Calculated properties

HSEsol+SOC gives a (100)-oriented surface of tetragonal SrB$_{2}$C$_{2}$ (P4/mbm, no. 127) (5.4 Å film) a surface ionization potential of 4.65 eV.

r2SCAN+rVV10 gives monoclinic Cu$_{2}$Al$_{2}$Si$_{5}$Se$_{8}$S$_{2}$ (C2, no. 5) an average volume per atom of 23.8 A^3/atom.